First-principles data

Task: estimate the r2SCAN result for Sc₈C₄O in R-3m.
Answer: average imaginary part of the interband relative permittivity (800–2500 nm) 14

Task: estimate the r2SCAN result for Ra₂LuPaO₆ in Fm-3m.
Answer: VB1–VB2 splitting 0.00 eV

Task: estimate the HSE06 result for YTiS in P4/nmm.
Answer: lowest zone-center optical phonon frequency (negative if imaginary) 93.02 cm^-1

Task: estimate the r²SCAN + spin-orbit coupling result for free carriers (electrons) in BaSb₃ in C2/m (remark: The undoped crystal's own electrons and holes change the coefficient by 10 μV/K or more up to 10²⁰ per cm³ at 300 K, up to 10²¹ at 600 K and up to 10²¹ at 900 K, and the second set's often at heavier doping and lower temperature too. Those values, of which some even have their sign reversed, hang on the overlap, and on giving electrons and holes the same relaxation time. r2SCAN can close a real gap. HSE06 gives these bands no gap).
Answer: Seebeck coefficient S at room temperature and doping concentration 1e+18 cm⁻³ 2 uV/K, Seebeck coefficient S at room temperature and doping concentration 1e+19 cm⁻³ 2 uV/K, Seebeck coefficient S at room temperature and doping concentration 1e+20 cm⁻³ -1 uV/K and Seebeck coefficient S at room temperature and doping concentration 1e+21 cm⁻³ -24 uV/K

Q: What does PBEsol give for SrZrSeO₆ in P312 (remark: without LO-TO splitting)?
A: The highest optical phonon frequency at Γ is 674 cm^-1.

Task: estimate the HSE06 result for Mg₃RhGa₂ in Immm (+1% uniaxial strain parallel to [100]) (remark: doubtful: it relaxed to a cell whose proportions differ from the given one's by over 8%).
Answer: volume 18 A^3/atom

Task: estimate the r2SCAN result for FePd₄Au₃ in P4/mmm.
Answer: C11 205 GPa, C12 135 GPa, C13 163 GPa, C33 192 GPa, C44 74.4 GPa and C66 42.5 GPa

Q: What does r2SCAN give for Ti₂Mn₂Fe₂GeSi in P-4m2?
A: The V_zz(Mn) is -0.70 ×10²¹ V/m², the asymmetry parameter of the electric field gradient at Mn is 0.89, the Mn NQCC (absolute value) is 5.59 MHz, the highest pure quadrupole resonance frequency of manganese is 1.51 MHz, the V_zz(Fe) is -0.46 ×10²¹ V/m² and the asymmetry parameter of the electric field gradient at Fe is 0.55.

Task: estimate the r²SCAN+rVV10 result for NaSrInI₄ in Imma.
Answer: energy above the convex hull 61 meV/atom, energy of cohesion 2.99 eV atom⁻¹, ρ 4.21 g/cm³ and energy of formation including the spin-orbit interaction -1.325 eV atom⁻¹

Task: estimate the r2SCAN result for elpasolite Cs2KInF6 in Fm-3m.
Answer: occupation n_5p per In atom 0.6, centroid of the occupied In 5p PDOS (E_VBM = 0) -2.03 eV, occupation n_2p per F atom 5.7 and centroid of the occupied F 2p PDOS (E_VBM = 0) -0.68 eV

Q: What does r2SCAN give for HfZrNb₁₄ in Cmmm?
A: The DOS(E_F) (with SOC) is 1.41 per eV per atom and the spin-orbit-corrected cohesive energy E_coh is 6.25 eV atom⁻¹.

Q: What does r2SCAN give for CdAsO₂Cl in P2₁/m?
A: The ΔE_f is -1.3 eV atom⁻¹.